Calculated properties

Co1 S6 Ta3 (P6$_{3}$22) by r2SCAN => hull distance 0.0 meV atom⁻¹, E$_{coh}$ 5.80 eV atom⁻¹, DOS at the Fermi level 0.32 per eV per atom, bare Sommerfeld coefficient 7.4 mJ/(mol K²), volumetric mass density 7.60 g cm⁻³, SOC-corrected formation energy -1.159 eV atom⁻¹
Ir2Co5 (R-3m), +2.25% biaxial strain in the (0001) plane, other dimensions held by PBEsol+DMFT => Sommerfeld coefficient γ 95.20 mJ/(mol K²)
La4 Pb1 Se3 (I4/mmm) by r2SCAN+rVV10 => hull distance 1 meV atom⁻¹, E$_{coh}$ 5.43 eV atom⁻¹, DOS at the Fermi level 0.41 per eV per atom, bare Sommerfeld coefficient 7.76 mJ/(mol K²), volumetric mass density 6.86 g cm⁻³, SOC-corrected formation energy -1.931 eV atom⁻¹
Al4 Au1 Ru3 (Pmmm) by PBEsol+DMFT => Sommerfeld coefficient γ 4.000 mJ/(mol K²)
Co1 Ir1 Si2 Sr2 (P-4m2) by PBEsol+DMFT => Sommerfeld coefficient γ 7.116 mJ/(mol K²)
Cs1 Nd1 O12 P4 (P2$_{1}$) by r2SCAN => C$_{v}$(50 K) 70 J/(mol K), C$_{v}$(100 K) 139 J/(mol K), C$_{v}$(200 K) 230 J/(mol K), C$_{v}$(298 K) 292 J/(mol K), C$_{v}$(600 K) 383 J/(mol K), C$_{v}$(1000 K) 421 J/(mol K)
Ir1 O6 Rh1 Sr1 (P312) by r2SCAN => C$_{v}$(50 K) 31.5 J/(mol K), C$_{v}$(100 K) 72.9 J/(mol K), C$_{v}$(200 K) 135.9 J/(mol K), C$_{v}$(298 K) 171.9 J/(mol K), C$_{v}$(600 K) 208.8 J/(mol K), C$_{v}$(1000 K) 218.7 J/(mol K)
Cr1 Cu1 Fe2 (I4/mmm) by PBEsol+DMFT => Sommerfeld coefficient γ 40.64 mJ/(mol K²)